DFT results

formula, symmetry, theory, result
Zr4RuRh, "P4/mmm, no. 123", r2SCAN+SOC, unit-cell volume 114.9 Å³; number of atoms in the cell 6; volume per atom 19.15 Å³
Mn2TiS6, "P-3m1, no. 164", r2SCAN+rVV10, volume of the unit cell (9 atoms) 167.4 Å³; volume per atom 18.60 Å³
InGa3Se3S, Pm, rVV10, unit cell volume 417.4 Å³; number of formula units Z 2
Y3Lu3WO12, R3, BEEF-vdW, "volume of the unit cell (hexagonal axes, Z = 3) 775.8 Å³"